Simulation summary

Pt₅SnP (space group P4/mmm, #123) was studied in DFT (r2SCAN), where its interband ε2 (0.5 eV) equals 20, its interband ε2 (0.75 eV) equals 36, its interband ε2 (1 eV) equals 28, its interband ε2 (1.25 eV) equals 28, its interband ε2 (1.5 eV) equals 29 and its interband ε2 (2 eV) equals 21.
Within DFT (r2SCAN), Ti6Zn5Al (space group Cmmm) is found to have an interband ε2 (3 eV) of 11 and an interband ε2 (5 eV) of 3.8.
Ti₂ZnN (space group P6₃/mmc, #194) was studied in DFT (r2SCAN), where its interband ε2 (0.5 eV) equals 21, its interband ε2 (0.75 eV) equals 30, its interband ε2 (1 eV) equals 40, its interband ε2 (1.25 eV) equals 27, its interband ε2 (1.5 eV) equals 24 and its interband ε2 (2 eV) equals 17.
Within DFT (r2SCAN), Co₂NiCu (space group R3̄m, #166) is found to have an interband ε2 (3 eV) of 14 and an interband ε2 (5 eV) of 4.3.
Within DFT (r2SCAN), SrPd₆Pt₆ (space group Immm, #71) is found to have an interband ε2 (0.5 eV) of 139, an interband ε2 (0.75 eV) of 79, an interband ε2 (1 eV) of 53, an interband ε2 (1.25 eV) of 39, an interband ε2 (1.5 eV) of 28 and an interband ε2 (2 eV) of 18.
Within DFT (r2SCAN), Ti₅MnIr₄ (space group P4/mmm, #123) is found to have an interband ε2 (3 eV) of 23 and an interband ε2 (5 eV) of 15.
Within DFT (r2SCAN), ZrAlSi (space group Cmcm, #63) is found to have an interband ε2 (0.5 eV) of 60, an interband ε2 (0.75 eV) of 30, an interband ε2 (1 eV) of 24, an interband ε2 (1.25 eV) of 22, an interband ε2 (1.5 eV) of 23 and an interband ε2 (2 eV) of 25.
Within DFT (r2SCAN), TaP₂ (space group C2/m, #12) is found to have an interband ε2 (3 eV) of 16 and an interband ε2 (5 eV) of 19.
BaCu₆Al₁₂ (space group R3̄m, #166) was studied in DFT (r2SCAN), where its interband ε2 (3 eV) equals 15 and its interband ε2 (5 eV) equals 4.6.
Sc₈CN₃S₄ (space group R3̄m, #166) was studied in DFT (r2SCAN), where its interband ε2 (0.5 eV) equals 1.0, its interband ε2 (0.75 eV) equals 0.49, its interband ε2 (1 eV) equals 1.4, its interband ε2 (1.25 eV) equals 1.7, its interband ε2 (1.5 eV) equals 1.8 and its interband ε2 (2 eV) equals 3.0.
Within DFT (r2SCAN), Ba₃Pd₄P₄ (space group Pmmm, #47) is found to have an interband ε2 (0.5 eV) of 39, an interband ε2 (0.75 eV) of 16, an interband ε2 (1 eV) of 12, an interband ε2 (1.25 eV) of 12, an interband ε2 (1.5 eV) of 11 and an interband ε2 (2 eV) of 7.1.
Within r2SCAN+rVV10, Sr2PdAs2 (space group C2/m) is found to have an interband ε2 (0.5 eV) of 12, an interband ε2 (0.75 eV) of 9.5, an interband ε2 (1 eV) of 13, an interband ε2 (1.25 eV) of 5.8, an interband ε2 (1.5 eV) of 4.2 and an interband ε2 (2 eV) of 10.